First-principles data

Fe4CoGa2 (R-3m) by DFT-LDA => unit cell volume (hexagonal axes, Z = 3) 229.1 Å³
rhombohedral CaO8Se2Tl2 (R-3m) by MS0 => cell volume V (hexagonal axes) 630.6 Å³, number of atoms in the cell 39
RbSmFeS3 (Cmcm) by GGA-PBE => volume of the conventional unit cell 647.8 Å³, number of atoms in the cell 24, volume per atom 26.99 Å³
triclinic CoNa4O4 (P-1) by r²SCAN => volume of the unit cell (18 atoms) 242.3 Å³, volume per atom 13.46 Å³
monoclinic PbS (P21/m) by r²SCAN => unit-cell volume (20 atoms) 1151 Å³
B1 CNb by GGA-PBEsol => unit cell volume (Z = 4) 88.08 Å³
monoclinic Cr2CuO7 (C2) by r2SCAN+U => cell volume 268.6 Å³, number of formula units Z 2
rocksalt FRb by DFT-LDA => unit-cell volume (8 atoms) 165.4 Å³, volume per atom 20.67 Å³
AcBO3 (R3m) by r²SCAN => unit-cell volume (hexagonal axes) 198.9 Å³, number of atoms in the cell 15
cubic Ga2LiPt (Fm-3m) by GGA-PBEsol => unit-cell volume 225.6 Å³, number of atoms in the cell 16
orthorhombic BaGe (Cmcm) by r²SCAN => unit cell volume (Z = 4) 264.9 Å³
L21 HfRu2Sn by GGA-PBEsol => unit cell volume (16 atoms) 258.7 Å³
tetragonal ordered Sn0.125Ge0.875 (I-42m) by HSE => unit-cell volume (16 atoms) 389.0 Å³
monoclinic N5Sr2W2 (C2/m) by r²SCAN => conventional cell volume (Z = 2) 281.5 Å³, volume per atom 15.64 Å³
orthorhombic AlCuTe5Zn3 (C2221) by r²SCAN => conventional cell volume 1123 Å³, number of atoms in the cell 40
monoclinic Ba2O9SrTi3 (Cm) by SevenNet-0 (machine-learned potential) => unit cell volume 394.4 Å³, number of atoms in the cell 30
monoclinic Ag2Mg7SnTe10 (P2) by r2SCAN+rVV10 => cell volume 667.8 Å³, number of atoms in the cell 20
monoclinic Al3AsGaN3 (Pm) by PET-OMat-S (machine-learned potential) => unit cell volume 107.4 Å³, number of atoms in the cell 8
tetragonal Ir3Rh5 (P4/mmm) by r²SCAN => volume of the unit cell 111.2 Å³, number of atoms in the cell 8
In2Br5Cl (P1) by r2SCAN+D3(BJ) => unit cell volume 245.0 Å³, number of formula units Z 1
orthorhombic GaGeN3Zn (C2221) by r²SCAN => volume of the conventional unit cell 273.1 Å³, number of formula units Z 4, volume per atom 11.38 Å³
tetragonal Ag2MgS4Sn (P-42m) by r²SCAN => unit cell volume 190.9 Å³, number of formula units Z 1, volume per atom 23.87 Å³
triclinic AgAs2F12 (P-1) by r2SCAN+rVV10 => cell volume V (15 atoms) 189.5 Å³
orthorhombic BiCuS4Zr (Imma) by HSE => conventional cell volume 631.6 Å³, number of atoms in the cell 28
orthorhombic CaFe2Si2 (Fmmm) by BEEF-vdW (remark: doubtful) => conventional cell volume (Z = 4) 308.1 Å³, volume per atom 15.40 Å³
double perovskite O6Sr2TeZn (I4/m) by r²SCAN => unit-cell volume 251.2 Å³, number of formula units Z 2
Pt3Au (P-3m1) by r²SCAN => unit cell volume (12 atoms) 190.1 Å³
monoclinic CaO3Pd (P21/m) by r²SCAN => cell volume V (Z = 6) 338.7 Å³
tilasite (AsCaFMgO4) by r²SCAN => volume of the unit cell (Z = 4) 388.4 Å³
rhombohedral Al3BSb4 (R3m) by GGA-PBEsol => unit cell volume (hexagonal axes) 632.4 Å³, number of formula units Z 3
orthorhombic Pd5Ti2Zr (Imm2) by r2SCAN+D3(BJ) => volume of the unit cell (Z = 4) 506.4 Å³, volume per atom 15.83 Å³
PrPm2In3Te6 (C2/m) by r2SCAN+rVV10 => unit cell volume 833.8 Å³, number of atoms in the cell 24